NiCuBi(1 1 1) surface (Fm-3m) by RPBE (remark: relaxed again to a volume 9% larger than its try's) => adsorption energy of H by RPBE -0.29 eV
W6TeBr3Cl7 (R32), (01-12) surface by RPBE (remark: relaxed again to an a axis 16% longer than its try's) => adsorption energy of H by RPBE 0.00 eV